Computed values

Within r²SCAN+rVV10, monoclinic K3US4 in P2/c is found to have an average net Bader charge per K atom of 0.81 e, an average net Bader charge per U atom of 2.19 e and an average net Bader charge per S atom of -1.15 e. AlVO$_{4}$ (aluminum vanadium oxide) in Cmcm, #63 was studied in r2SCAN, where its average net Bader charge per Al atom equals 2.60 e, its average net Bader charge per V atom equals 2.29 e and its average net Bader charge per O atom equals -1.22 e. Within r2SCAN, MoRh6Zn5 in Cmmm is found to have an average net Bader charge per Mo atom of 1.06 e, an average net Bader charge per Rh atom of -0.54 e and an average net Bader charge per Zn atom of 0.44 e. Within r2SCAN, ordered NbCuGe$_{0.5}$Si$_{0.5}$ in P4mm, #99 is found to have an average net Bader charge per Nb atom of 0.94 e, an average net Bader charge per Cu atom of -0.17 e, an average net Bader charge per Ge atom of -0.86 e and an average net Bader charge per Si atom of -0.68 e. BiRhTeO$_{6}$ in P$\bar{3}$1c, #163 was studied in r2SCAN, where its average net Bader charge per Bi atom equals 2.13 e, its average net Bader charge per Rh atom equals 1.42 e, its average net Bader charge per Te atom equals 3.33 e and its average net Bader charge per O atom equals -1.15 e. FeAsO4 in P3121 was studied in r²SCAN+U, where its average net Bader charge per Fe atom equals 1.95 e, its average net Bader charge per As atom equals 2.89 e and its average net Bader charge per O atom equals -1.21 e. ordered VI$_{1.5}$Br$_{0.5}$ in C2/m, #12 was studied in r²SCAN+U+rVV10, where its average net Bader charge per V atom equals 1.25 e, its average net Bader charge per I atom equals -0.60 e and its average net Bader charge per Br atom equals -0.69 e. Within r²SCAN+rVV10, C4H10Sb in P-1 is found to have an average net Bader charge per C atom of -0.18 e, an average net Bader charge per Sb atom of 0.65 e and an average net Bader charge per H atom of 0.01 e. Within r2SCAN, NaBaZr$_{2}$F$_{11}$ (sodium barium zirconium fluoride) in I4$_{1}$/a, #88 is found to have an average net Bader charge per Na atom of 0.92 e, an average net Bader charge per Ba atom of 1.77 e, an average net Bader charge per Zr atom of 2.90 e and an average net Bader charge per F atom of -0.77 e. Within r²SCAN+rVV10, Na$_{2}$TiCl$_{6}$ (sodium titanium chloride) in R$\bar{3}$, #148 is found to have an average net Bader charge per Na atom of 0.89 e, an average net Bader charge per Ti atom of 2.12 e and an average net Bader charge per Cl atom of -0.65 e. SrCu$_{2}$As$_{2}$ (strontium copper arsenide) in P4/nmm, #129 was studied in r2SCAN, where its average net Bader charge per Sr atom equals 1.42 e, its average net Bader charge per Cu atom equals 0.07 e and its average net Bader charge per As atom equals -0.78 e. Within r2SCAN, Y4PNSe2 in P2/m is found to have an average net Bader charge per Y atom of 1.78 e, an average net Bader charge per P atom of -2.08 e, an average net Bader charge per N atom of -2.06 e and an average net Bader charge per Se atom of -1.49 e. Cr$_{2}$MnGeN in I4/mcm, #140 was studied in r2SCAN, where its average net Bader charge per Cr atom equals 0.85 e, its average net Bader charge per Mn atom equals 0.85 e, its average net Bader charge per Ge atom equals -0.90 e and its average net Bader charge per N atom equals -1.65 e. Within r2SCAN, KCuPdSe$_{5}$ (potassium copper palladium selenide) in P2$_{1}$/m, #11 is found to have an average net Bader charge per K atom of 0.84 e, an average net Bader charge per Cu atom of 0.42 e, an average net Bader charge per Pd atom of 0.14 e and an average net Bader charge per Se atom of -0.28 e. ordered ScIn$_{0.5}$Al$_{2.5}$ in Amm2, #38 was studied in r2SCAN, where its average net Bader charge per Sc atom equals 1.33 e, its average net Bader charge per In atom equals -1.01 e and its average net Bader charge per Al atom equals -0.33 e. full-Heusler LiIrGa$_{2}$ was studied in r2SCAN, where its average net Bader charge per Li atom equals 0.85 e, its average net Bader charge per Ir atom equals -1.64 e and its average net Bader charge per Ga atom equals 0.39 e. Within r2SCAN, intermetallic HfRuPtZn in F$\bar{4}$3m, #216 is found to have an average net Bader charge per Hf atom of 1.77 e, an average net Bader charge per Ru atom of -0.74 e, an average net Bader charge per Pt atom of -1.41 e and an average net Bader charge per Zn atom of 0.38 e. RbDy(SO4)2 in Pnna was studied in r2SCAN, where its average net Bader charge per Rb atom equals 0.92 e, its average net Bader charge per Dy atom equals 2.34 e, its average net Bader charge per S atom equals 4.08 e and its average net Bader charge per O atom equals -1.43 e. Within r2SCAN, intermetallic PaSc$_{2}$Fe$_{2}$ in Immm, #71 is found to have an average net Bader charge per Pa atom of -0.04 e, an average net Bader charge per Sc atom of 1.42 e and an average net Bader charge per Fe atom of -1.40 e. Within r2SCAN, Zr$_{3}$Ru$_{3}$Ge$_{2}$B in P$\bar{6}$2m, #189 is found to have an average net Bader charge per Zr atom of 1.63 e, an average net Bader charge per Ru atom of -0.67 e, an average net Bader charge per Ge atom of -1.16 e and an average net Bader charge per B atom of -0.55 e. Within r2SCAN, CsRbIrF6 in P312 is found to have an average net Bader charge per Cs atom of 0.95 e, an average net Bader charge per Rb atom of 0.92 e, an average net Bader charge per Ir atom of 2.16 e and an average net Bader charge per F atom of -0.67 e. GaGeO3 in P-31m was studied in r2SCAN, where its average net Bader charge per Ga atom equals 2.04 e, its average net Bader charge per Ge atom equals 1.88 e and its average net Bader charge per O atom equals -1.31 e. Sb$_{2}$TeSe$_{2}$ in R$\bar{3}$m, #166 was studied in r²SCAN+rVV10, where its average net Bader charge per Sb atom equals 0.85 e, its average net Bader charge per Te atom equals -0.52 e and its average net Bader charge per Se atom equals -0.59 e. Within r2SCAN, intermetallic Ba$_{3}$Zn$_{8}$Ga$_{3}$ in C2/m, #12 is found to have an average net Bader charge per Ba atom of 1.16 e, an average net Bader charge per Zn atom of -0.24 e and an average net Bader charge per Ga atom of -0.52 e. Within r2SCAN, NaInOSe in Pmc21 is found to have an average net Bader charge per Na atom of 0.87 e, an average net Bader charge per In atom of 1.49 e, an average net Bader charge per O atom of -1.33 e and an average net Bader charge per Se atom of -1.03 e. Within r2SCAN, intermetallic Cr$_{3}$MnAl$_{2}$ in P4mm, #99 is found to have an average net Bader charge per Cr atom of -0.15 e, an average net Bader charge per Mn atom of -0.36 e and an average net Bader charge per Al atom of 0.40 e. Within r2SCAN, intermetallic Mg$_{14}$CuZn in P$\bar{6}$m2, #187 is found to have an average net Bader charge per Cu atom of -3.23 e and an average net Bader charge per Zn atom of -2.71 e. intermetallic LaPd$_{2}$Ag$_{3}$ in P6/mmm, #191 was studied in r2SCAN, where its average net Bader charge per La atom equals 1.64 e, its average net Bader charge per Pd atom equals -0.53 e and its average net Bader charge per Ag atom equals -0.19 e. LiDyGe (lithium dysprosium germanide) in P$\bar{6}$2m, #189 was studied in r2SCAN, where its average net Bader charge per Li atom equals 0.84 e, its average net Bader charge per Dy atom equals 1.48 e and its average net Bader charge per Ge atom equals -2.32 e. Ag$_{2}$MoTe$_{4}$O$_{12}$ in C2/c, #15 was studied in r2SCAN, where its average net Bader charge per Ag atom equals 0.73 e, its average net Bader charge per Mo atom equals 2.82 e, its average net Bader charge per Te atom equals 2.41 e and its average net Bader charge per O atom equals -1.16 e. intermetallic In$_{8}$Sn$_{2}$Bi in C2/m, #12 was studied in r2SCAN, where its average net Bader charge per In atom equals 0.08 e, its average net Bader charge per Sn atom equals -0.16 e and its average net Bader charge per Bi atom equals -0.35 e. Within r²SCAN+rVV10, CaBi2Cu2O4Te2 in I4/mmm is found to have an average net Bader charge per Ca atom of 1.62 e, an average net Bader charge per Bi atom of 1.78 e, an average net Bader charge per Cu atom of 0.20 e, an average net Bader charge per O atom of -1.25 e and an average net Bader charge per Te atom of -0.29 e.